Calculated properties

[r2SCAN+rVV10] InBa2O3Br (No. 129): M_tot = 0.00 μB per formula unit
[DFT (PBEsol)] VMg5O6 (No. 12) (remark: other calculations of this phase find no net moment): net magnetic moment per f.u. = 3.0 μ_B
[r2SCAN meta-GGA] GaMgBa6 (No. 139): magnetic moment per formula unit = 0.00 μB
[r2SCAN+rVV10] Fe(TeO3)F (P21/c): M_tot = 0.00 μB per formula unit